V10Mn [C2/m]
functional: r2SCAN+rVV10
unit cell volume: 282.3 Å³
number of formula units Z: 2

Sr3TiAl2O9 [P-3m1]
functional: DFT (r2SCAN)
unit cell volume: 169.1 Å³
number of formula units Z: 1

Ta3SiB5 [Cmcm]
functional: DFT (PBE)
unit cell volume: 362.2 Å³
number of formula units Z: 4

MoZn7 [Fm-3m]
functional: DFT (PBE)
unit-cell volume: 455.5 Å³
number of atoms in the cell: 32
volume per atom: 14.23 Å³

Mo2Ga2C [P-3m1]
functional: DFT (r2SCAN)
conventional cell volume (Z = 1): 71.25 Å³
volume per atom: 14.25 Å³

In6N4PAs [P3m1]
functional: DFT (PBEsol)
unit-cell volume (Z = 1): 225.0 Å³

BaSiClF5 [I4mm]
functional: AM05
volume of the conventional unit cell: 343.8 Å³
number of formula units Z: 2

CuB2C8N8 [C2/m]
functional: r2SCAN+rVV10
unit cell volume: 558.6 Å³
number of formula units Z: 2
volume per atom: 14.70 Å³

YZr2Zn9 [R-3m]
functional: DFT (r2SCAN)
volume of the conventional unit cell (hexagonal axes, 36 atoms): 594.4 Å³
volume per atom: 16.51 Å³

AgCu3 [P4/mmm]
functional: EAM (force field)
conventional cell volume: 52.80 Å³
number of formula units Z: 1

Fe2Be [I4/mcm]
functional: DFT (PBE)
unit-cell volume (12 atoms): 119.5 Å³
volume per atom: 9.960 Å³

Mg3Y [I4/mmm]
functional: DFT (r2SCAN)
cell volume (16 atoms): 398.3 Å³